| Formula | Space group | Theory | Result |
|---|---|---|---|
| Au2Ga | P63/mmc | r2SCAN | conventional cell volume (6 atoms) 102.7 Å³; volume per atom 17.12 Å³ |
| MgZn$_{2}$Te$_{3}$ | P6$_{3}$mc, no. 186 | MACE-MPA-0 (machine-learned potential) | cell volume V 378.2 Å³; number of atoms in the cell 12 |
| Cd$_{2}$Mg$_{2}$STe$_{3}$ | P3m1, no. 156 | HSE06 | cell volume 253.6 Å³; number of formula units Z 1 |
| RePd$_{5}$Sn | P4/mmm, no. 123 | PBEsol | unit cell volume (7 atoms) 114.0 Å³ |
| NbMoNi4Al2 | P4/mmm | PET-OMat-S (machine-learned potential) | cell volume 105.2 Å³; number of formula units Z 1 |
| lutetium scandate (LuScO$_{3}$) | P3m1, no. 156 | PET-OMat-S (machine-learned potential) | volume of the conventional unit cell 60.02 Å³; number of atoms in the cell 5 |
| indium phosphide (InP) | P$\bar{6}$m2, no. 187 | PBE | volume of the unit cell (2 atoms) 44.19 Å³ |
| Zr$_{2}$MoO$_{6}$ | P$\bar{1}$, no. 2 | r2SCAN+U | cell volume 102.2 Å³; number of formula units Z 1; volume per atom 11.36 Å³ |
| HgAlSbTe | Pmm2, no. 25 | r2SCANh | cell volume 257.5 Å³; number of atoms in the cell 8 |
| chromium diboride (CrB$_{2}$) | R$\bar{3}$m, no. 166 | r2SCAN | unit cell volume (hexagonal axes, 18 atoms) 139.5 Å³ |
| VMn$_{2}$Co | Fm$\bar{3}$m, no. 225 | MACE-MPA-0 (machine-learned potential) | volume of the conventional unit cell 189.6 Å³; number of formula units Z 4; volume per atom 11.85 Å³ |
| RbH2PO4 | I-42d | PBE | unit cell volume (32 atoms) 440.0 Å³ |
| SnNb$_{3}$S$_{6}$ | P6$_{3}$/mcm, no. 193 | r2SCAN | cell volume V (20 atoms) 425.8 Å³ |
| AgCd$_{2}$AlTe$_{4}$ | I$\bar{4}$2m, no. 121 | r2SCAN+rVV10 | cell volume (16 atoms) 517.9 Å³ |
| Bi$_{3}$AsSe$_{3}$ | P2$_{1}$/m, no. 11 | r2SCAN | cell volume V (14 atoms) 433.1 Å³ |
| CsAuSnSe$_{3}$ | C2/m, no. 12 | r2SCAN+rVV10 | unit cell volume 799.2 Å³; number of atoms in the cell 24 |